Simulation summary

r2SCAN with HSE06 band edges predicts that K vacancy in K4SnO4 (P-1) (site 2i at 0.26 0.91 0.33) (remark: further charges may be stable) has a zero-phonon line for electron capture in charge state 0 of 2.50 eV, a reorganization energy for electron capture by the q = 0 defect of 1.14 eV, a mean phonon energy ħω for electron capture at q = 0 of 43 meV, a lower bound to the Huang-Rhys S factor for electron capture at a centre in charge state 0 of 26.3, a classical barrier for nonradiative electron capture in the 0 charge state of 0.41 eV and a PL peak position for radiative electron capture by the 0 charge state of 1.36 eV.
hybrid DFT (HSE06) predicts that K₃Cr(AsO₄)₂ (P3̄m1, trigonal) has a maximum absolute site-projected moment within Cr spheres of 2.48 μ_B.
DFT (r2SCAN) predicts that the silicon(110)/Hf₄CuSi₄ interface has an interface energy per unit area of 0.79 J/m^2.
r2SCAN+U predicts that K₂SrFeO₄ (I4̄, tetragonal) has a mean net atomic charge of K from Bader analysis of 0.83 e, a mean net atomic charge of Sr from Bader analysis of 1.59 e, a mean net atomic charge of Fe from Bader analysis of 1.78 e and a mean net atomic charge of O from Bader analysis of -1.26 e.
DFT (r2SCAN) gives a Vac_V× center in Nb₄VS₈ (P6₃/mmc, hexagonal) (at the V-rich extreme) a ΔE_f of 3.32 eV.
r2SCAN+U gives Cu₂NiSiO₅ (C2/m, monoclinic) (evaluated at temperature T = 300 K) a median heat-carrier MFP of 60 nm, a median group speed of heat-conducting phonon modes of 3.5 km s⁻¹ and a median relaxation time of heat-carrying phonons of 17 ps.
DFT (PBEsol) predicts that In2PdNi (P4/mmm) has a lowest zone-center optical phonon frequency (negative if imaginary) of 46.71 cm⁻¹.
r2SCAN+U gives Mn₂Sn₃O₈ (C2/m, monoclinic) a bulk modulus B of 131 GPa.
r2SCAN+U predicts that Rb₂NaFeOF₅ (I4mm, tetragonal) has a CBM effective mass of 4.40 m0.
DFT (PBEsol) gives Zn2AuCu (P4/mmm) a lowest zone-center optical phonon frequency (negative if imaginary) of 93.63 cm⁻¹.
hybrid DFT (HSE06) predicts that K3Cu3As2 (R-3m) has a calculated E_gap of 2.05 eV.
hybrid DFT (HSE06) gives Li₂MgGeCl₆ (R3, rhombohedral) a calculated E_gap of 4.89 eV.